Calculated properties

Q: What does DFT-r2SCAN give for V2CuBaO7 in No. 62 (evaluated at temperature T = 600 K)?
A: The lattice thermal conductivity (a) is 0.95 W/(m K), the lattice thermal conductivity (b) is 2.2 W/(m K) and the lattice thermal conductivity (c) is 1.7 W/(m K).